Simulation summary

Calculations on PtNiSi2 (Pmn21) with r²SCAN yield a conventional cell volume of 108.8 Å³, a number of atoms in the cell of 8 and a volume per atom of 13.60 Å³.